First-principles data

LiV2F6 (P42/mnm) by r²SCAN -> unit cell volume 200.7 Å³, number of atoms in the cell 18
ZrTiNbN3 (Imm2) by PET-MAD-S 1.6 (machine-learned potential) -> cell volume (12 atoms) 130.0 Å³, volume per atom 10.84 Å³
K3MoS4 (I-43m) by GGA-PBEsol -> unit cell volume (Z = 2) 440.5 Å³
In3GaAl4Sb7As (Pm) by HSE -> conventional cell volume (16 atoms) 487.5 Å³
Co2Ni4Cu (R-3m) by r²SCAN -> unit cell volume (hexagonal axes) 224.7 Å³, number of atoms in the cell 21, volume per atom 10.70 Å³
Cs2UO4 (I4/mmm) by PET-MAD-S 1.6+D3(BJ) (machine-learned potential) -> volume of the unit cell 282.9 Å³, number of formula units Z 2
C15H18N2O2 (P-1) by r2SCAN+rVV10 -> conventional cell volume (74 atoms) 649.0 Å³, volume per atom 8.770 Å³
LaYS3 (P3m1) by GGA-PBEsol -> unit-cell volume 120.0 Å³, number of atoms in the cell 5
cotunnite (PbCl2) (Pnma) by HSEsol -> volume of the unit cell (12 atoms) 309.2 Å³
SiSn (P-3m1) by PET-OMAD-S (machine-learned potential) -> unit-cell volume (8 atoms) 215.0 Å³
S (P3121) by GGA-PBE (remark: doubtful: it relaxed to a cell whose proportions differ from the given one's by over 8%) -> unit cell volume 99.22 Å³, number of atoms in the cell 3
CuAg (P-6m2) by DFT-LDA -> unit cell volume (Z = 1) 27.44 Å³, volume per atom 13.72 Å³
Zn2VO4 (Imma) by r²SCAN -> unit-cell volume 296.0 Å³, number of atoms in the cell 28, volume per atom 10.57 Å³
Al2Se3 (I41md) by HSE -> volume of the unit cell (Z = 4) 557.6 Å³, volume per atom 27.88 Å³
WMo2 (Fmmm) by r²SCAN -> unit cell volume 188.9 Å³, number of atoms in the cell 12
RbIrPbH6 (P63mc) by r²SCAN -> unit-cell volume 257.2 Å³, number of atoms in the cell 18